r²SCAN+rVV10 with HSE06 band edges run on ordered LiBaSb0.5As0.5 [#187], Sb-site C (CSb) finished: number of unpaired spins in charge state +1 = 2, number of unpaired spins in charge state 0 = 1, number of unpaired spins in charge state -1 = 0.00
r²SCAN+rVV10 with HSE06 band edges run on Sn3TeSe8 [#166], Sn-site Co (CoSn) finished: number of unpaired spins in charge state 0 = 1, number of unpaired spins in charge state -1 = 0.00
r²SCAN+rVV10 with HSE06 band edges run on Sm3Au3Bi4 [#220], Bi-site O (OBi) (remark: further charges may be stable) finished: number of unpaired spins in charge state +1 = 0.00, number of unpaired spins in charge state -1 = 0.00, number of unpaired spins in charge state -2 = 1, number of unpaired spins in charge state -3 = 0.00
r²SCAN with HSE06 band edges run on orthoenstatite-type magnesium metagermanate, native O interstitial (O_i) finished: number of unpaired spins in charge state +1 = 1, number of unpaired spins in charge state 0 = 0.00, number of unpaired spins in charge state -1 = 1, number of unpaired spins in charge state -2 = 0.00
r²SCAN with HSE06 band edges run on ordered CaHf0.5Zr0.5O3 [#14], Ca-site vacancy (VCa) (remark: further charges may be stable) finished: number of unpaired spins in charge state +3 = 1, number of unpaired spins in charge state +2 = 0.00, number of unpaired spins in charge state -1 = 1, number of unpaired spins in charge state -2 = 0.00
r²SCAN with HSE06 band edges run on cubic Y2O3 [Ia-3], Sn on Y's site, site 8a at 0 0 0 finished: number of unpaired spins in charge state +1 = 0.00, number of unpaired spins in charge state -1 = 0.00, number of unpaired spins in charge state -2 = 1, number of unpaired spins in charge state -3 = 0.00
r²SCAN with HSE06 band edges run on double perovskite Ca2ScSbO6, Sc on the Sb site (ScSb) (remark: further charges may be stable) finished: number of unpaired spins in charge state -1 = 1, number of unpaired spins in charge state -2 = 0.00
r²SCAN with HSE06 band edges run on Ba3CdTa2O9 (barium cadmium tantalate) [#164], Cd-site vacancy (VCd) (remark: further charges may be stable) finished: number of unpaired spins in charge state +4 = 0.00, number of unpaired spins in charge state -2 = 0.00
r²SCAN+rVV10 with HSE06 band edges run on Ca4As3 [Pbam], Sn on As's site, site 4f at 0 0.5 0.12 (remark: further charges may be stable) finished: number of unpaired spins in charge state 0 = 1, number of unpaired spins in charge state -1 = 0.00
r²SCAN with HSE06 band edges run on ZnGa2SiAs4 [#121], Si-site P (PSi) finished: number of unpaired spins in charge state +1 = 0.00, number of unpaired spins in charge state 0 = 1, number of unpaired spins in charge state -1 = 0.00
r²SCAN with HSE06 band edges run on Cu2CdGeSe2S2 [Fmm2], Ge vacancy finished: number of unpaired spins in charge state +2 = 0.00, number of unpaired spins in charge state +1 = 1, number of unpaired spins in charge state 0 = 0.00, number of unpaired spins in charge state -1 = 1, number of unpaired spins in charge state -3 = 1
r²SCAN with HSE06 band edges run on monoclinic strontium zinc tungstate, Sr-site La (LaSr) (remark: further charges may be stable; The perfect crystal gains by a distortion that a defect or a carrier set off in another calculation, so it is probably unstable at 0 K, and these numbers are for the undistorted form) finished: number of unpaired spins in charge state +1 = 0.00, number of unpaired spins in charge state 0 = 1
r²SCAN with HSE06 band edges run on K-phase YSiO2N [#15], O-site vacancy (VO), site 8f at 0.14 0.15 0.2 (remark: further charges may be stable; By its imaginary polar vibration the perfect crystal would distort at 0 K, and these numbers are for the undistorted form) finished: number of unpaired spins in charge state +2 = 0.00, number of unpaired spins in charge state +1 = 1, number of unpaired spins in charge state 0 = 0.00
r²SCAN with HSE06 band edges run on ordered Hf0.5Zr0.5O2 [#65], native Zr interstitial (Zr_i) (remark: further charges may be stable) finished: number of unpaired spins in charge state -4 = 0.00
r²SCAN with HSE06 band edges run on Ag2GeO3 (silver metagermanate) [#19], Ge-site Sb (SbGe) finished: number of unpaired spins in charge state +1 = 0.00, number of unpaired spins in charge state 0 = 1
r²SCAN with HSE06 band edges run on Y2(CO3)3 [I213], interstitial Cu (remark: further charges may be stable) finished: number of unpaired spins in charge state +3 = 0.00, number of unpaired spins in charge state +2 = 1, number of unpaired spins in charge state +1 = 0.00, number of unpaired spins in charge state -1 = 0.00
r²SCAN with HSE06 band edges run on Ag3BiCd2O6 [#12], Bi-site Sn (SnBi) finished: number of unpaired spins in charge state 0 = 1, number of unpaired spins in charge state -1 = 0.00
r²SCAN with HSE06 band edges run on Ag2HgSiS4 [#121], Si-site vacancy (VSi) finished: number of unpaired spins in charge state +2 = 0.00, number of unpaired spins in charge state 0 = 0.00, number of unpaired spins in charge state -1 = 1, number of unpaired spins in charge state -2 = 0.00
r²SCAN+rVV10 with HSE06 band edges run on ZrS2 (zirconium disulfide) [#186], Zr-site Nb (NbZr) finished: number of unpaired spins in charge state +1 = 0.00, number of unpaired spins in charge state 0 = 1, number of unpaired spins in charge state -1 = 2
r²SCAN with HSE06 band edges run on Sr3Ga3SbSi2O14 [P321], Li on Sr's site (remark: further charges may be stable) finished: number of unpaired spins in charge state 0 = 1, number of unpaired spins in charge state -1 = 0.00
r²SCAN with HSE06 band edges run on ordered MgSiAs1.5P0.5 [#5], Mg-site Ni (NiMg) finished: number of unpaired spins in charge state 0 = 2, number of unpaired spins in charge state -1 = 1
r²SCAN with HSE06 band edges run on Si2ON2 (disilicon dinitride oxide) [#36], Si-site Sb (SbSi) (remark: further charges may be stable) finished: number of unpaired spins in charge state +1 = 0.00, number of unpaired spins in charge state 0 = 1, number of unpaired spins in charge state -1 = 0.00, number of unpaired spins in charge state -3 = 0.00
r²SCAN with HSE06 band edges run on Ba2Ti4O9F2 [#12], native O interstitial (O_i) (remark: further charges may be stable) finished: number of unpaired spins in charge state +3 = 1, number of unpaired spins in charge state 0 = 0.00, number of unpaired spins in charge state -2 = 0.00
r²SCAN with HSE06 band edges run on Ba2CaWO6 (barium calcium tungstate) [#87], Ba-site vacancy (VBa) (remark: further charges may be stable) finished: number of unpaired spins in charge state +2 = 0.00, number of unpaired spins in charge state -1 = 1, number of unpaired spins in charge state -2 = 0.00